| formula | space group | method | remark | result |
|---|---|---|---|---|
| amorphous Sb28Te72 | - | r2SCAN+rVV10 | a learned potential made the glass | density 5.87 g cm⁻³ |
| Y$_4$ThN$_5$ | No. 87 | r2SCAN+rVV10 | - | shear modulus μ 116 GPa; tensile modulus 285 GPa |
| V$_2$CuSn | No. 123 | r²SCAN | - | mean Bader charge on vanadium atoms 0.64 e; mean Bader charge on copper atoms -0.69 e; mean Bader charge on tin atoms -0.59 e |
| PtCuZn$_2$ | No. 123 | r²SCAN | - | free-carrier plasma energy without interband screening 7.95 eV; lowest bare plasma energy over all polarisations 7.43 eV; lowest bulk plasmon energy 15.05 eV; Q$_{LSP}$ (−ε′/ε″) at 633 nm 1.8; solar-weighted absorptance of an optically thick sample 25 %; visible transmittance T$_{vis}$ at a film thickness of 10 nm 49 % |
| Ba$_2$Zn$_2$As$_2$O | No. 12 | r²SCAN | - | static ε$_r$ 22.6 |
| SrPt$_3$Cu$_2$ | No. 191 | r²SCAN | - | Sr 4d projected DOS at the Fermi level (states/eV per Sr atom) 0.090; Pt 5d projected DOS at the Fermi level (states/eV per Pt atom) 0.54; Cu 3d projected DOS at the Fermi level (states/eV per Cu atom) 0.26 |
| La3YMg | C2/m | r²SCAN | - | magnetisation μ$_{0M}$ 0.015 T; P(E$_F$) -5 % |
| Rb$_2$PaU$_2$Se$_6$ | No. 12 | HSE | - | calculated minimum direct band gap 0.99 eV |